Calculated properties

MS1 run on TiMnIrRu [P42/mmc] finished: conventional cell volume (Z = 2) = 112.2 Å³, volume per atom = 14.02 Å³
r2SCAN meta-GGA run on CaBi [P63/mmc] finished: conventional cell volume (4 atoms) = 133.4 Å³
DFT (PBEsol) run on Ti4Pt4Ge3Si [Pmm2] finished: conventional cell volume = 205.3 Å³, number of formula units Z = 1
DFT (PBE) run on MnFePd [I4mm] finished: conventional cell volume (6 atoms) = 78.50 Å³
r2SCAN+rVV10 run on TaAlCu4 [F-43m] finished: conventional cell volume = 310.8 Å³, number of formula units Z = 4
r2SCAN+rVV10 run on Cd(OH)2·2H2O [C2/m] finished: conventional cell volume = 177.3 Å³, number of atoms in the cell = 22
HSEsol run on Ag15InAl16Te8S24 [P1] finished: conventional cell volume (Z = 1) = 1466 Å³
r2SCAN meta-GGA run on CaAu3Ta9Nb2O30 [R3] finished: conventional cell volume (hexagonal axes, Z = 3) = 1671 Å³, volume per atom = 12.38 Å³
PBE+D3 run on BaTm2ZnO5 [Pnma] finished: conventional cell volume (36 atoms) = 481.0 Å³, volume per atom = 13.36 Å³
PET-OMAD-S (machine-learned potential) run on antifluorite Na2O finished: conventional cell volume (Z = 4) = 170.1 Å³
MACE-MPA-0 (machine-learned potential) run on body-centered cubic Ag finished: conventional cell volume (2 atoms) = 36.52 Å³
HSE06+D3 run on RuN3O3Br [P63mc] finished: conventional cell volume (Z = 2) = 306.5 Å³, volume per atom = 19.16 Å³
r2SCAN meta-GGA run on Cd2Mn3O8 [C2/m] finished: conventional cell volume = 291.5 Å³, number of formula units Z = 2, volume per atom = 11.21 Å³
DFT (PBEsol) run on SnC3O8 [C2] finished: conventional cell volume (24 atoms) = 225.8 Å³
r2SCAN meta-GGA run on Ti5NbC5 [Cm] finished: conventional cell volume (Z = 2) = 248.8 Å³
r2SCAN+rVV10 run on H3BO3 [P32] finished: conventional cell volume = 365.8 Å³, number of atoms in the cell = 42